LAK run on FeCu (space group R-3m) (remark: another spin order may be lower) finished: magnetic moment per formula unit = 2.81 μB
HSE06+D3 run on Au2SSe2Sn (space group Cmc21, orthorhombic) finished: magnetic moment per formula unit = 0.00 μB
DFT-r2SCAN run on VZn2Al (space group P4/mmm) finished: magnetic moment per formula unit = 0.00 μB
DFT-r2SCAN run on CsF2 (space group I4/mmm, tetragonal) finished: magnetic moment per formula unit = 0.00 μB